DFT results

[optB88-vdW] NaGeSb (P6₃mc): unit cell volume (Z = 2) = 169.6 Å³, volume per atom = 28.27 Å³
[GGA-PBE] AgReO₄ scheelite: unit cell volume (Z = 4) = 361.6 Å³
[PET-OMat-S (machine-learned potential)] TaMoCo₃Ni₃ (Pm): unit cell volume = 94.90 Å³, number of formula units Z = 1
[HSE06 hybrid DFT] Mg₅S₃Se₂ (Cm): unit cell volume = 481.9 Å³, number of formula units Z = 2
[r2SCAN meta-GGA] BeGa₂GeAs₄ (I4̄2m): unit cell volume (16 atoms) = 340.8 Å³
[r²SCAN+rVV10] ZrO(C₄O₄) (Pm): unit cell volume = 146.0 Å³, number of atoms in the cell = 10
[r2SCAN meta-GGA] Ta₃Ru₂Ti (P4/mmm): unit cell volume (Z = 1) = 96.97 Å³, volume per atom = 16.16 Å³
[SevenNet-l3i5 (machine-learned potential)] NbMo₃CN₃ (P3m1): unit cell volume (Z = 1) = 84.50 Å³
[GGA-PBE] Mg₆SnZnSe₈ (C2/m): unit cell volume (32 atoms) = 692.4 Å³
[PET-MAD-S 1.6 (machine-learned potential)] NbAs (I4₁md): unit cell volume (Z = 4) = 140.5 Å³
[r²SCAN+rVV10] Ba₂BiInS₅ (Cmc2₁): unit cell volume = 979.6 Å³, number of atoms in the cell = 36
[r2SCAN meta-GGA] BC₂N (R3m): unit cell volume (hexagonal axes) = 69.72 Å³, number of formula units Z = 3, volume per atom = 5.810 Å³
[PET-OMat-S (machine-learned potential)] Pt₂NiPd₅Ge₄Si₄ (I4mm): unit cell volume = 481.8 Å³, number of atoms in the cell = 32
[BEEF-vdW] Ca₂Rh₃Pt₂B₄ (Fmmm): unit cell volume (Z = 4) = 633.5 Å³, volume per atom = 14.40 Å³
[HSE06 hybrid DFT] zincblende CdTe: unit cell volume = 284.0 Å³, number of atoms in the cell = 8, volume per atom = 35.50 Å³
[r²SCAN+rVV10] CsCl-type RuAl: unit cell volume (2 atoms) = 26.45 Å³
[PET-OMat-S (machine-learned potential)] VCuSn₂ (P4/mmm) (remark: not the ground state): unit cell volume = 72.65 Å³, number of formula units Z = 1
[BEEF-vdW] Sn₃S₂SeTe₃ (R3): unit cell volume (hexagonal axes, 27 atoms) = 834.3 Å³
[r2SCAN meta-GGA] NbRhP (Pnma): unit cell volume = 170.2 Å³, number of atoms in the cell = 12
[r²SCAN+U] BaFeO₃ (R3m): unit cell volume (hexagonal axes, Z = 12) = 790.8 Å³
[PET-MAD-S 1.6 (machine-learned potential)] HfRe₂ (P6₃/mmc): unit cell volume (Z = 4) = 203.6 Å³
[DFT-LDA] Y₄Pt₃Pd (P4/mmm): unit cell volume = 160.6 Å³, number of atoms in the cell = 8, volume per atom = 20.08 Å³
[HSE06 hybrid DFT] CuGeNO (Pmmn): unit cell volume (8 atoms) = 82.45 Å³
[GGA-PBEsol] Mo₄GaC₂As (P6̄m2): unit cell volume = 104.7 Å³, number of formula units Z = 1